{"compound": "potassium thallium arsenide K2TlAs", "space_group": "P21/m, no. 11", "method": "r²SCAN+rVV10", "band gap pressure coefficient [meV/GPa]": 62.2, "calculated hydrostatic deformation potential of the gap (dE_g/dlnV) [eV]": -1.07, "calculated direct band gap deformation potential ∂Eg,dir/∂ln V [eV]": -0.78, "bulk modulus B [GPa]": 17.3}
{"compound": "Se2S", "space_group": "C2", "method": "r²SCAN+rVV10", "band gap pressure coefficient [meV/GPa]": -188, "calculated hydrostatic deformation potential of the gap (dE_g/dlnV) [eV]": 2.52, "calculated direct band gap deformation potential ∂Eg,dir/∂ln V [eV]": 3.21, "bulk modulus B [GPa]": 13.4}
{"compound": "vlasovite (Na2ZrSi4O11)", "space_group": "C2/c, no. 15", "method": "r2SCAN", "band gap pressure coefficient [meV/GPa]": 41.0, "calculated hydrostatic deformation potential of the gap (dE_g/dlnV) [eV]": -3.78, "calculated direct band gap deformation potential ∂Eg,dir/∂ln V [eV]": -3.68, "bulk modulus B [GPa]": 92.0}
{"compound": "CuGa2AsSe2", "space_group": "I-4m2", "method": "r2SCAN", "band gap pressure coefficient [meV/GPa]": 61.6, "calculated hydrostatic deformation potential of the gap (dE_g/dlnV) [eV]": -4.32, "calculated direct band gap deformation potential ∂Eg,dir/∂ln V [eV]": -4.32, "bulk modulus B [GPa]": 70.1}
{"compound": "calcium niobium molybdenum oxide Ca2NbMoO6", "space_group": "C2/m, no. 12", "method": "r²SCAN+U", "band gap pressure coefficient [meV/GPa]": -13.6, "calculated hydrostatic deformation potential of the gap (dE_g/dlnV) [eV]": 2.37, "calculated direct band gap deformation potential ∂Eg,dir/∂ln V [eV]": 1.60, "log-log slope of magnetic moment versus volume": 0.22, "bulk modulus B [GPa]": 173}
{"compound": "CaPdO3", "space_group": "Cmcm", "method": "r2SCAN", "band gap pressure coefficient [meV/GPa]": 7.9, "calculated hydrostatic deformation potential of the gap (dE_g/dlnV) [eV]": -1.26, "calculated direct band gap deformation potential ∂Eg,dir/∂ln V [eV]": -1.69, "bulk modulus B [GPa]": 160}
{"compound": "barium nickel iridium oxide Ba2NiIrO6", "space_group": "Fm-3m, no. 225", "method": "r²SCAN+U", "band gap pressure coefficient [meV/GPa]": -4.3, "calculated hydrostatic deformation potential of the gap (dE_g/dlnV) [eV]": 0.62, "calculated direct band gap deformation potential ∂Eg,dir/∂ln V [eV]": 0.62, "log-log slope of magnetic moment versus volume": 0.13, "bulk modulus B [GPa]": 143}
{"compound": "Cd2Zn2TeSe3", "space_group": "C2", "method": "r²SCAN+rVV10", "band gap pressure coefficient [meV/GPa]": 51.0, "calculated hydrostatic deformation potential of the gap (dE_g/dlnV) [eV]": -2.90, "calculated direct band gap deformation potential ∂Eg,dir/∂ln V [eV]": -2.90, "bulk modulus B [GPa]": 56.8}